DFT results

| Crystal | Symmetry | Theory | Remark | Result |
|---|---|---|---|---|
| alpha-CoI2 | P-3m1 | r2SCAN+rVV10 | - | largest local moment 2.50 μB; saturation magnetization 0.00 T; ferromagnetic stabilization energy relative to the lowest competing magnetic order -10 meV per magnetic atom |
| Cr$_2$RuS$_5$ | P6$_3$/mmc, #194 | r2SCAN+rVV10 | the magnetic order is undecided | largest local moment 2.68 μB; saturation magnetization 0.00 T; absolute spin polarisation at the Fermi level 0.00 %; ferromagnetic stabilization energy relative to the lowest competing magnetic order -11 meV per magnetic atom |